DFT results

We ran r2SCAN on Nb2 Sr1 (space group Cmcm, #63) and found that its ΔH$_{f}$ is 0.1 eV per atom. We ran r2SCAN, corrected for spin-orbit coupling on Ba5Ta4O15 (space group P-3m1) and found that its ΔH$_{f}$ is -3.3 eV per atom. We ran r2SCAN+rVV10 on C2H8I6N4S2 (space group C2/c) and found that its ΔH$_{f}$ is -0.2 eV per atom. When Ba1 Mo1 Se4 (space group I4$_{1}$/a, #88) is calculated with PET-OMat-S (machine-learned potential), the ΔH$_{f}$ is -0.8 eV per atom. We ran r2SCAN+rVV10 on In1 Te3 Y1 Zn1 (space group Cmcm, #63) and found that its ΔH$_{f}$ is -0.9 eV per atom. When B4 V1 W2 (space group Immm, #71) is calculated with r2SCAN, the ΔH$_{f}$ is -0.5 eV per atom. We ran r2SCAN+rVV10 on S4 Sc1 Ta1 (space group C2/m, #12) and found that its ΔH$_{f}$ is -1.5 eV per atom. We ran PBEsol on Al2 Ge1 Ir2 (space group P-3m1, #164) and found that its ΔH$_{f}$ is -0.6 eV per atom. When B6 N1 P5 (space group P-62m, #189) is calculated with vdW-DF (remark: doubtful: it includes the strain energy of another functional's geometry), the ΔH$_{f}$ is -0.1 eV per atom. When Al1 Ni3 O6 (space group P-3m1, #164) is calculated with r2SCAN+U, the ΔH$_{f}$ is -1.5 eV per atom. When Gd1 Sc1 Si1 (space group I4/mmm, #139) is calculated with r2SCAN (remark: doubtful: it includes the strain energy of another functional's geometry), the ΔH$_{f}$ is -0.7 eV per atom. When Cu1 O1 Sb1 Th1 (space group P4/nmm, #129) is calculated with HSE06 (remark: doubtful: it includes the strain energy of another functional's geometry), the ΔH$_{f}$ is -1.9 eV per atom. We ran r2SCAN on Au1 In1 Sn1 (space group F-43m, #216) and found that its ΔH$_{f}$ is -0.2 eV per atom. When Al1 Sc2 Se1 (space group R3m, #160) is calculated with PET-MAD-S 1.6 (machine-learned potential), the ΔH$_{f}$ is -1.0 eV per atom. We ran r2SCAN on Ga1 O8 Sc2 V2 (space group C2/m, #12) and found that its ΔH$_{f}$ is -3.0 eV per atom. When Ca4 O20 Si4 Ti3 Zr1 (space group P-1, #2) is calculated with PBE0, the ΔH$_{f}$ is -3.2 eV per atom. We ran PET-OMAD-S (machine-learned potential) on In1 Nb2 (space group I4/mmm, #139) and found that its ΔH$_{f}$ is 0.0 eV per atom. We ran PBEsol on HfZr3O8 (space group P1) and found that its ΔH$_{f}$ is -3.6 eV per atom. We ran r2SCAN+U+rVV10 on Cl9 Hg1 K3 Mn2 (space group P-3m1, #164) and found that its ΔH$_{f}$ is -1.7 eV per atom. We ran r2SCAN+rVV10 on Br6 Np1 Rb1 Tl1 (space group P-31c, #163) and found that its ΔH$_{f}$ is -1.6 eV per atom. We ran r2SCAN on Nb1 Ni2 Rh1 (space group P4/mmm, #123) and found that its ΔH$_{f}$ is -0.4 eV per atom. We ran HSE06+D3(BJ) on aurous iodide (space group Cmcm, #63) and found that its ΔH$_{f}$ is -0.2 eV per atom. Measurements on AuI (P42/ncm) find a formation enthalpy of 0.2 kcal/mol (298 K). When F3 O3 V2 (space group P1, #1) is calculated with r2SCAN+U, the ΔH$_{f}$ is -2.7 eV per atom. We ran PBEsol on Hf2InN (space group R3m) and found that its ΔH$_{f}$ is -1.1 eV per atom.